Calculated properties

crystal  symmetry  functional  bulk modulus K [GPa]
sodium scandium sulfide (NaScS2)  P3m1  MACE-MPA-0 (machine-learned potential)  48
Zr2Nb2CN3  Cmmm  PBEsol  280
HfV2C2N  P3m1  PET-OMat-S (machine-learned potential)  249
Sc3ZrC2Se2  P3m1  r2SCAN  132
ZnSnN2 (zinc tin nitride)  P-4m2  r2SCAN+rVV10  158
V4Fe5CoAl2 intermetallic  I4/mmm  PBEsol  230
FePdNi6 intermetallic  P-6m2  EAM (force field)  150
ZnSbI  Cmcm  PET-OMAD-S+D3(BJ) (machine-learned potential)  28
In6AlAsSb6  Imm2  PET-MAD-S 1.6 (machine-learned potential)  46
zirconium niobium manganese silicide (ZrNbMn3Si)  P-3m1  r2SCAN  118
Zr4W intermetallic  I4/m  PET-OMat-S (machine-learned potential)  88
zinc zirconium oxide (Zn2Zr3O8)  P63mc  r2SCAN  139
La2FeZn2Ge4  I4/mmm  r2SCAN  78
Ti2S3  R-3c  r2SCAN  102
aluminum tantalum carbide (Al2TaC3)  P-3m1  PET-OMat-S (machine-learned potential)  213
Ta4MoSi3C8  P3m1  PET-OMat-S (machine-learned potential)  192
MoCuNi2 intermetallic  I4/mmm  PBEsol  239
IrAgCu2 intermetallic  P4/mmm  PBEsol  187
MnRuRh4 intermetallic  P4/mmm  r2SCAN  243
Ta2O5 (tantalum pentoxide)  Cm  r2SCAN  148
cerium iridium boride (CeIr2B2)  Fddd  r2SCAN  194
lithium nickel silicide (LiNi2Si)  Fm-3m  r2SCAN  166
Ba2MgAl intermetallic  Imm2  r2SCAN  20
chromium manganese hydride (Cr2Mn3H5)  P-3m1  r2SCAN  120